According to PET-MAD-S 1.6 (machine-learned potential), WC (Cmcm) has a cell volume (Z = 4) of 90.20 Å³.
According to GGA-PBE, AuSbZr2O6 (P4/mmm) has a volume of the unit cell (Z = 1) of 139.2 Å³.
According to HSE06 hybrid DFT, ScNi3PtAu (R3m) has a unit cell volume (hexagonal axes) of 251.1 Å³ and a number of atoms in the cell of 18.
According to MACE-MPA-0 (machine-learned potential), Bi-V has a unit-cell volume (2 atoms) of 62.76 Å³.
According to r2SCAN meta-GGA, Ti2SiB2 (P63/mmc) has a cell volume V of 112.7 Å³, a number of formula units Z of 2 and a volume per atom of 11.27 Å³.
At the HSE06+D3 level, AlH2Br (C2/m) shows a cell volume V of 346.7 Å³ and a number of atoms in the cell of 16.
At the GGA-PBEsol level, RbAu4Ga6 (P-6m2) shows a unit cell volume (11 atoms) of 210.6 Å³.
At the GGA-PBEsol level, Sc3S4 (I4/mmm) shows a volume of the conventional unit cell (Z = 2) of 265.7 Å³.
According to PET-MAD-S 1.6 (machine-learned potential), Sn2Ge4SeTe5 (P3m1) has a unit cell volume (12 atoms) of 347.4 Å³.
At the GGA-PBEsol level, Tl4PbTe3 (I4/mcm) shows a unit-cell volume (32 atoms) of 992.5 Å³.
At the r2SCAN meta-GGA level, Ge2Si3 (C2/c) shows a cell volume (20 atoms) of 421.4 Å³ and a volume per atom of 21.07 Å³.
At the HSE03 level, PdGaSn (F-43m) shows a unit cell volume of 241.0 Å³ and a number of atoms in the cell of 12.
According to r²SCAN+U+rVV10, YMoSbO6 (P-421m) has a unit cell volume (18 atoms) of 255.1 Å³ and a volume per atom of 14.17 Å³.
At the SevenNet-l3i5 (machine-learned potential) level, SrIr2Zn (R-3m) shows a unit cell volume (hexagonal axes) of 271.7 Å³ and a number of atoms in the cell of 12.
At the optB88-vdW level, GeBi2Se2Te2 (Pmm2) shows a volume of the conventional unit cell (14 atoms) of 455.3 Å³ and a volume per atom of 32.52 Å³.
According to r2SCAN meta-GGA, ZrNbNi2Ga2 (P-62m) has a unit cell volume (Z = 3) of 268.6 Å³ and a volume per atom of 14.92 Å³.
At the r2SCAN meta-GGA level, LiSiSe2 (P-1) shows a cell volume (Z = 4) of 365.9 Å³.
At the r2SCAN meta-GGA level, Cu2PtSi (P4/nmm) shows a unit cell volume of 101.8 Å³ and a number of formula units Z of 2.
According to r2SCAN meta-GGA, Ba3PbRuO6 (R-3c) has a volume of the conventional unit cell (hexagonal axes) of 1117 Å³ and a number of atoms in the cell of 66.
At the r2SCAN meta-GGA level, Cu3VO4 (I-42m) shows a cell volume V (16 atoms) of 184.4 Å³ and a volume per atom of 11.53 Å³.
At the r2SCAN meta-GGA level, Ag2BiAsSnS6 (P312) shows a unit cell volume of 241.9 Å³, a number of formula units Z of 1 and a volume per atom of 21.99 Å³.
At the r2SCAN meta-GGA level, SrCdAsH (P63mc) shows a unit-cell volume (8 atoms) of 177.6 Å³.
According to GGA-PBE, KFeTi2O6 (P4/mmm) has a conventional cell volume of 115.7 Å³ and a number of formula units Z of 1.
According to r2SCAN meta-GGA, Li2SrSiS4 (I-42m) has a volume of the unit cell of 327.7 Å³ and a number of atoms in the cell of 16.